Within r2SCAN, the (111) surface of LiBa2OsO6 (Fm-3m) (ending in half a plane of Li over BaO3) is found to have a work function of 3.26 eV. Within HSE06, the (001) surface of Ti4Nb3 (I4/mmm) (11.1 Å film) is found to have a work function of 3.69 eV. Within PBEsol, the (010) Sc₅YS₆ surface (C2/m, no. 12) (16.5 Å film) is found to have a work function of 3.13 eV. Within r2SCAN+D3(BJ), the (010) In₂MgSr₈ surface (Immm, no. 71) (9.6 Å film) is found to have a work function of 2.50 eV.